| formula | space group | theory | absorption of a small sphere in water (400 to 700 nm) [μm²/μm³] | absorption of a small sphere in water (700 to 1350 nm) [μm²/μm³] |
|---|---|---|---|---|
| Ni₅Si₃ | P6₃/mcm, #193 | r2SCAN meta-GGA | 17 | 5.1 |
| Ti₂RuB₂ | P4/mbm, #127 | r2SCAN meta-GGA | 9.3 | 2.9 |